When Nb5Ga2Sn [Fmmm, #69] is calculated with r²SCAN, the average Bader volume of Nb is 16.8 Å^3, the average Bader volume of Ga is 17.2 Å^3 and the average Bader volume of Sn is 22.6 Å^3.
We ran r2SCAN+rVV10 on BaLaGaS4 [P21/m, #11] and found that its average Bader volume of Ba is 26.8 Å^3, its average Bader volume of La is 21.0 Å^3, its average Bader volume of Ga is 11.5 Å^3 and its average Bader volume of S is 30.0 Å^3.
We ran r2SCAN+rVV10 on La3CSb [Cmcm, #63] and found that its average Bader volume of La is 26.0 Å^3, its average Bader volume of C is 20.5 Å^3 and its average Bader volume of Sb is 40.7 Å^3.
We ran r2SCAN+rVV10 on Ba2Sb2Se5 [P21, #4] and found that its average Bader volume of Ba is 28.3 Å^3, its average Bader volume of Sb is 24.5 Å^3 and its average Bader volume of Se is 35.3 Å^3.